Calculated properties

With GGA-PBEsol, we obtain for La2CoSi [#160] a unit cell volume (hexagonal axes, Z = 3) of 319.8 Å³.
Calculations on C18H22CuN4O8 [#2] with r²SCAN+rVV10 yield a volume of the conventional unit cell (Z = 1) of 453.2 Å³ and a volume per atom of 8.550 Å³.
Calculations on La3SbBi2 [#71] with WC yield a unit-cell volume (Z = 2) of 418.0 Å³ and a volume per atom of 34.83 Å³.
Calculations on CaYCuZn [#216] with PET-OMat-S (machine-learned potential) yield a volume of the conventional unit cell (Z = 4) of 358.5 Å³.